First-principles data

According to LDA, BAlN2 in P3m1 has a cell volume V of 64.23 Å³, a number of atoms in the cell of 8 and a volume per atom of 8.028 Å³.
According to SevenNet-0 (machine-learned potential), NaIO2F2 in Cmcm has a cell volume V of 392.1 Å³ and a number of formula units Z of 4.
At the r²SCAN level, Ca2Fe3Si4 in Cmcm shows a cell volume V (Z = 4) of 591.1 Å³.
At the LDA level, CoPt in P4/nmm shows a cell volume V (Z = 2) of 50.27 Å³.
According to r2SCAN+rVV10, TlCoO2(OH)2 in Cm has a cell volume V of 156.6 Å³, a number of formula units Z of 2 and a volume per atom of 9.790 Å³.
At the r2SCAN+rVV10 level, Sc5HfAg4 in P4/mmm shows a cell volume V (10 atoms) of 203.1 Å³ and a volume per atom of 20.31 Å³.
According to GGA-PBEsol, WCo4Cu in F-43m has a cell volume V of 266.3 Å³ and a number of formula units Z of 4.
According to GGA-PBEsol, PrCu2Al3 in P6/mmm has a cell volume V of 101.9 Å³ and a number of atoms in the cell of 6.
At the GGA-PBEsol level, Cu2MnGa in Fm-3m shows a cell volume V of 201.5 Å³ and a number of atoms in the cell of 16.
At the GGA-PBE level, MgSnP2 in I-42d shows a cell volume V of 408.6 Å³ and a number of formula units Z of 4.
According to GGA-PBE, ordered PbSe0.75Te0.25 in R-3m has a cell volume V (hexagonal axes) of 749.9 Å³, a number of atoms in the cell of 24 and a volume per atom of 31.25 Å³.
According to r2SCAN+rVV10, SnGeSe2 in Pmn2_1 has a cell volume V of 202.6 Å³ and a number of formula units Z of 2.